In4GaSn2 in R-3m | r2SCAN | In–Ga nearest-neighbor distance 2.93 Å | In–Sn nearest-neighbor distance 3.01 Å
CoRhPt2 in P4/mmm | r2SCAN | magnetization 0.65 T | degree of spin polarisation at the Fermi energy -22 %
CsScGeBr6 in P312, at 4 GPa | HSE06+BSE | binding energy of the lowest zero-momentum exciton 0.717 eV | E_opt (first bright exciton) 2.584 eV
ZnVCl4 in P2/m | r²SCAN+U+rVV10 | net spin moment 0.0 μ_B/atom
Y7NiS5 in Cmcm | r2SCAN | mean net atomic charge of Y from Bader analysis 1.58 e | mean net atomic charge of Ni from Bader analysis -2.57 e | mean net atomic charge of S from Bader analysis -1.70 e
InGa3Al3As7 in R3m, ε_biax = -2.25% in the (0001) plane | r2SCAN | volume 23 Å^3/atom
Ti4Co4Si7 in I4/mmm | r2SCAN | orbital-resolved DOS at EF for Ti 3d (eV⁻¹ per Ti atom) 0.79 | orbital-resolved DOS at EF for Co 3d (eV⁻¹ per Co atom) 0.50 | orbital-resolved DOS at EF for Si 3p (eV⁻¹ per Si atom) 0.11
Sc2Pt2Al in Immm | r2SCAN (remark: metallic, and in good metals electrons carry most of the heat) | Pugh ratio (K/G) 2.92 | longitudinal sound velocity vL 4.70 km/s | shear-wave speed cs 2.28 km/s | Debye-averaged speed of sound 2.56 km/s | Debye temperature TD 290 K | minimum lattice thermal conductivity 0.74 W/m·K
Cu5V2O10 in P-3m1 | r²SCAN+U | net magnetic moment per magnetic atom with unconstrained spin directions 0.00 μB
GeS2 in P4_2/nmc | RPA@r²SCAN | formation energy from the elements -0.5 eV atom⁻¹; vs experimental value: GeS2 (phase not stated): formation enthalpy -125.4 kJ/mol, or -0.4332 eV/atom (298 K)
Sr2Pd3AgIn4 in P-4m2 | r2SCAN | formation energy from the elements -0.6 eV atom⁻¹
Cu3Ag in P21/m | r2SCAN | imaginary dielectric function ε2 (interband only) at 0.5 eV 60 | imaginary dielectric function ε2 (interband only) at 0.75 eV 19 | imaginary dielectric function ε2 (interband only) at 1 eV 8.3 | imaginary dielectric function ε2 (interband only) at 1.25 eV 4.0 | imaginary dielectric function ε2 (interband only) at 1.5 eV 2.5 | imaginary dielectric function ε2 (interband only) at 2 eV 7.2
MgSn2HgS4 in P2/m | PET-OMAD-S (machine-learned potential) | min. optical phonon freq. at Γ (imag. as negative) 50.59 1/cm
Cu2PS5 in P1 | r²SCAN+rVV10 | number of 3d electrons per copper atom in filled states 9.6 | barycentre of the filled part of the Cu 3d band referenced to the valence band edge Ev -2.24 eV | number of 3p electrons per phosphorus atom in filled states 2.8 | number of 3p electrons per sulfur atom in filled states 4.5 | barycentre of the filled part of the S 3p band referenced to the valence band edge Ev -3.64 eV
YIrGa4Al in P4/mmm | r2SCAN | volume-normalised absorption cross-section of a small spherical particle in water over 400–700 nm 16 μm²/μm³ | volume-normalised absorption cross-section of a small spherical particle in water over 700–1350 nm 5.4 μm²/μm³
largely disordered W3Y in contact with a-HfO2 | r2SCAN (remark: a learned potential made the glass) | work function Φ of the detached electrode 3.257 eV | unrelaxed interfacial separation energy per unit area 4.017 J/m²
Lu5In3 in P6_3/mcm | vdW-DF3-opt2 | volume 26 Å^3/atom
SmZnAsO in P4/nmm | r2SCAN | valence-band hole effective mass within the ab plane 0.30 m0 | c-axis hole effective mass 1.9 m0
Rb4CdCl6 in R-3c | r²SCAN+rVV10 | effective mass of electrons 0.51 m0
C3H9AsN6O4 in P-1 | r²SCAN+rVV10 | formation energy from the elements -0.6 eV atom⁻¹
ZrPtGeSi in Pmn21 | r2SCAN | N(E) within ~0.2 eV of EF 0.318 states/eV per atom
Li2CN2 in I4/mmm, point defect V(Li), optimal growth conditions for forming the defect | r²SCAN with HSE06 band edges (remark: further charges may be stable) | formation energy for EF in the middle of the band gap 1.57 eV
CaAu2O4 in I4_1/a, point defect C(O) | r²SCAN with HSE06 band edges | ZPL (h⁺ capture at q = -1) 2.62 eV | Franck-Condon shift dFC for capture of a hole by a center of charge -1 0.38 eV | avg. phonon energy (h⁺ capture at q = -1) 43 meV | S (Huang–Rhys, lower bound) for h⁺ capture at q = -1 9.0 | photoluminescence peak energy for radiative recombination of a valence-band hole with the defect in charge state -1 2.23 eV
BN in P-6m2 | r2SCAN | theoretical density 2.22 g/cm^3 | formation energy with respect to competing phases -1220 meV per atom | cohesive energy Ec 6.87 eV atom⁻¹; vs experimental value: BN (cubic (β), F-43m): density 3480 kg/m³, or 3.48 g/cm³; BN (phase not stated): cohesive energy 6.68 eV per atom (heats of formation)